[PBE] GaAlN2 in P3m1: unit cell volume (8 atoms) = 89.71 Å³
[r2SCAN+U] CrMoO3 in No. 148: unit cell volume (hexagonal axes, 30 atoms) = 324.0 Å³
[MACE-MPA-0 (machine-learned potential)] WTi3O8 in No. 65: unit cell volume = 266.9 Å³, number of formula units Z = 2
[PET-MAD-S 1.6+D3(BJ) (machine-learned potential)] Bi2Sb4Se3Te6 in No. 8: unit cell volume (30 atoms) = 944.4 Å³
[HSE06] CdZnGeS4 in No. 82: unit cell volume (Z = 2) = 330.8 Å³
[SevenNet-l3i5 (machine-learned potential)] NaSb in No. 123: unit cell volume = 52.87 Å³, number of formula units Z = 1, volume per atom = 26.43 Å³
[r²SCAN] BaTiO3 in No. 186: unit cell volume = 399.0 Å³, number of formula units Z = 6
[PET-OMat-S (machine-learned potential)] CaLi2Zn2 in No. 139: unit cell volume (10 atoms) = 207.3 Å³
[r²SCAN] CaCdNi5Zn5 in No. 156: unit cell volume = 173.8 Å³, number of atoms in the cell = 12, volume per atom = 14.48 Å³
[r²SCAN] Rh4CuZnGa2 in No. 123: unit cell volume = 105.6 Å³, number of formula units Z = 1, volume per atom = 13.20 Å³
[r2SCAN+U+rVV10] CsMo3Cl7 in No. 163: unit cell volume (Z = 4) = 1170 Å³, volume per atom = 26.58 Å³
[r²SCAN] Ag2Au3Sn2 in C2/m: unit cell volume (Z = 2) = 283.4 Å³
[HSE06] PtNiRu2 in No. 123: unit cell volume (Z = 1) = 52.40 Å³, volume per atom = 13.10 Å³
[r²SCAN] NaBaHgBi in No. 216: unit cell volume (16 atoms) = 539.5 Å³
[r²SCAN] CsBeF3 in Pnma: unit cell volume (20 atoms) = 365.2 Å³
[LDA] Li2GaAlSe4 in I-42m: unit cell volume = 351.5 Å³, number of formula units Z = 2
[r²SCAN] BaRhAs2 in No. 63: unit cell volume (Z = 4) = 365.9 Å³
[PBEsol] BeCuAgGeSe4 in No. 82: unit cell volume = 339.9 Å³, number of formula units Z = 2
[PBEsol] Ru3CuAl4 in No. 47: unit cell volume = 104.6 Å³, number of atoms in the cell = 8
[PBEsol] Al3InPSb3 in No. 6: unit cell volume = 448.1 Å³, number of formula units Z = 2
[r²SCAN] Am4O4S3 in Amm2: unit cell volume = 399.7 Å³, number of formula units Z = 2
[rev-vdW-DF2] LaRh in No. 63: unit cell volume = 186.2 Å³, number of atoms in the cell = 8
[LDA] Al2InGaO6 in R3: unit cell volume (hexagonal axes) = 283.1 Å³, number of formula units Z = 3
[r²SCAN] ZrOs2 in P63/mmc: unit cell volume = 200.9 Å³, number of formula units Z = 4
[r²SCAN] Sc2Hf3N4 in No. 12: unit cell volume = 230.9 Å³, number of formula units Z = 2, volume per atom = 12.83 Å³
[r²SCAN] YNiB2 in Amm2: unit cell volume (Z = 2) = 109.0 Å³
[PBE+D3(BJ)] ordered In0.375Ga0.625Te0.375Se0.625 in No. 156: unit cell volume (16 atoms) = 451.3 Å³, volume per atom = 28.21 Å³
[HSE06] NiCu2 in No. 164: unit cell volume (Z = 1) = 34.03 Å³
[r2SCAN+rVV10] Na3LaI3Br3 in No. 8: unit cell volume (Z = 2) = 704.0 Å³
[HSE06] Cd2MgHg2ZnS6 in No. 8: unit cell volume = 580.2 Å³, number of formula units Z = 2
[HSE06] Mg6GeO8 in No. 63: unit cell volume (60 atoms) = 584.4 Å³
[MACE-MPA-0 (machine-learned potential)] ordered AlSb0.75As0.25 in No. 215: unit cell volume = 224.8 Å³, number of atoms in the cell = 8